GGA-PBEsol gives orthorhombic N2NbTa (Pmm2) a volume of the unit cell of 42.55 Å³, a number of formula units Z of 1 and a volume per atom of 10.64 Å³.
RPBE predicts that Cs2ReCl6 (Fm-3m) has a volume of the unit cell (Z = 4) of 1296 Å³.
GGA-PBEsol predicts that orthorhombic Cr5V (Cmmm) has a volume of the unit cell of 136.7 Å³ and a number of formula units Z of 2.
LDA gives rhombohedral Cd2S3TeZn2 (R3m) a volume of the unit cell (hexagonal axes) of 556.7 Å³ and a number of atoms in the cell of 24.